DFT results

Formula & Symmetry & System & Theory & Remark & B binding energy (one added atom) [eV] \\
\hline
magnesium zinc telluride MgZn$_{4}$Te$_{5}$ & P3m1 & B$_\text{i}$ & r²SCAN+rVV10 & with the framework broken & -3.89 \\